{"compound": "ZnInGaO₄", "space_group": "R3m", "system": "platinum at an interstitial site (Ptᵢ)", "method": "DFT-HSE06", "(4+/2+) level relative to the valence band maximum [eV]": 0.99, "(4+/2+) level's depth below the conduction band minimum [eV]": 2.03}
{"compound": "Ca₂Pd₂Si", "space_group": "Fdd2", "system": "neutral vacant calcium site (VCa)", "method": "DFT (LDA)", "M_tot(with vacancy) − M_tot(pristine) [μB]": 0.00}
{"compound": "non-crystalline Co₈₁W₅B₁₄ (at.%)", "method": "DFT-r2SCAN", "remark": "a learned potential made the glass", "density [g/cm³]": 9.37}
{"compound": "ZrTa₂C", "space_group": "Cmmm", "method": "DFT-PBEsol", "average DOS within approximately ±0.2 eV of the Fermi level [states/eV per atom]": 0.492, "Fermi velocity averaged over the Fermi surface [10⁵ m/s]": 3.691}
{"compound": "FrCuNiF6", "space_group": "Imma", "method": "r²SCAN+U", "mean atomic volume [Å^3/atom]": 15}
{"compound": "CsPtO₃", "space_group": "P6₃/mmc", "method": "DFT-r2SCAN", "energy above the convex hull [meV atom⁻¹]": 0.0, "cohesive energy E_c [eV atom⁻¹]": 3.94, "density [g/cm³]": 6.61, "formation energy per atom including spin-orbit coupling [eV atom⁻¹]": -0.988}
{"compound": "Cs₃(SH)S", "space_group": "P2₁/c", "method": "r²SCAN+rVV10", "calculated energy gap [eV]": 2.2}
{"compound": "IrTe₆I₃", "space_group": "R3̄c", "method": "r²SCAN+rVV10", "elastic shear modulus [GPa]": 9.6, "Young's modulus E [GPa]": 24.9, "lateral contraction ratio ν": 0.29, "density [g/cm³]": 6.45, "bulk modulus [GPa]": 18.8, "elastic anisotropy index Aᵁ": 4.0}
{"compound": "Sr₂FeTaO₆", "space_group": "Fm3̄m", "method": "SevenNet-l3i5 (machine-learned potential)", "bulk elastic modulus [GPa]": 155}
{"compound": "C₆H₆O₄", "space_group": "P2₁/m", "method": "r²SCAN+rVV10", "energy spacing of the two uppermost valence bands [eV]": 0.00}
{"compound": "CoNi5", "space_group": "P4/mmm", "method": "DFT-r2SCAN", "C11 [GPa]": 415, "C12 [GPa]": 86.1, "C13 [GPa]": 171, "C33 [GPa]": 320, "C44 [GPa]": 146, "C66 [GPa]": 52.4}
{"compound": "C₁₈H₂₂CoN₄O₁₆", "space_group": "P1̄", "method": "r²SCAN+rVV10", "spacing between the uppermost valence band and the next one of like spin [eV]": 0.12, "separation of the valence-band edges of the two spin channels [eV]": 0.73}
{"compound": "C₄H₁₂CaO₁₀", "space_group": "P1̄", "system": "substitutional nitrogen on the oxygen site (NO), 2i site at (0.18, 0.52, 0.41), in equilibrium with the host's decomposition products", "method": "r²SCAN+rVV10 with HSE06 band edges", "remark": "further charges may be stable", "E_form (E_F at midgap) [eV]": 2.64}
{"compound": "KNa2FeH6", "space_group": "P-1", "method": "DFT-r2SCAN", "mean atomic volume [Å^3/atom]": 12}
{"compound": "β-Sb₂O₃", "system": "substitutional nitrogen on the oxygen site (NO), atomic position 8e: 0.15, 0.06, 0.86", "method": "r²SCAN with HSE06 band edges", "unpaired-electron count n_unp at a net charge of +1": 0.00, "unpaired-electron count n_unp at a net charge of 0": 1, "unpaired-electron count n_unp at a net charge of -1": 0.00}
{"compound": "Sc₄Ga₂O", "space_group": "I4/mmm", "system": "(100) face, t_film = 8.4 Å", "method": "SevenNet-l3i5 (machine-learned potential)", "γ_surf [J/m2]": 1.0}
{"compound": "HfO₂-TiO₂ glass (molar ratio 50:50)", "method": "r²SCAN with HSE06's shift", "remark": "a learned potential made the glass", "calculated optical band gap E_g from the Tauc plot [eV]": 4.201, "index of refraction at 633 nm": 2.251}
{"compound": "double perovskite Sr₂YBiO₆", "method": "DFT-r2SCAN", "C44 [GPa]": 72.0, "C55 [GPa]": 62.2, "C66 [GPa]": 76.3, "C15 [GPa]": -0.5, "C25 [GPa]": 4.4, "C35 [GPa]": -5.7}
{"compound": "LiMgPS₄", "space_group": "I4̄", "method": "DFT-r2SCAN", "energy above the convex hull [meV atom⁻¹]": 18, "cohesive energy E_c [eV atom⁻¹]": 3.63, "density [g/cm³]": 1.98}
{"compound": "Ti₆C₃O₂", "space_group": "C2/m", "method": "DFT-r2SCAN", "ΔE_f [eV atom⁻¹]": -1.7}
{"compound": "HfZr₂FeCu₂Al₃", "space_group": "Amm2", "method": "DFT-r2SCAN", "electronic density of states N(E_F) with SO coupling [per eV per atom]": 0.74, "cohesive energy E_c including the spin-orbit interaction [eV atom⁻¹]": 4.89}
{"compound": "Ga₂NP", "space_group": "R3m", "method": "DFT-HSE06", "mean atomic volume [Å^3/atom]": 16}
{"compound": "HfTiO4", "space_group": "P1", "system": "electrons", "method": "HSE06 + SOC", "remark": "The electrons are so heavy that they may hop rather than move in bands, which the calculation assumes", "600 K Seebeck coefficient when doped to 1e+18 carriers per cubic centimeter [uV/K]": -765, "600 K Seebeck coefficient when doped to 1e+19 carriers per cubic centimeter [uV/K]": -566, "600 K Seebeck coefficient when doped to 1e+20 carriers per cubic centimeter [uV/K]": -368, "600 K Seebeck coefficient when doped to 1e+21 carriers per cubic centimeter [uV/K]": -168}
{"compound": "SrMgPt2Si2", "space_group": "P-3m1", "system": "neutral Si vacancy, 54-atom cell, from the pure elements", "method": "r²SCAN+SOC", "remark": "doubtful: it includes the strain energy of another functional's geometry", "energy of formation [eV]": 1.6}